Simulation summary

[HSE] CaPtAl (010) (Pbcm), 7.5-Å-thick slab (remark: doubtful): density of states within about 0.2 eV of the Fermi level = 0.399 states/eV per atom
[r²SCAN] Hf2Ta2CN2 (Imm2): density of states within about 0.2 eV of the Fermi level = 0.330 states/eV per atom
[r²SCAN-L] HfZr3C4 (Cmmm): density of states within about 0.2 eV of the Fermi level = 0.136 states/eV per atom
[HSE03] Ta2WC3 (001) (I4/mmm), 13.2-Å-thick slab: density of states within about 0.2 eV of the Fermi level = 0.345 states/eV per atom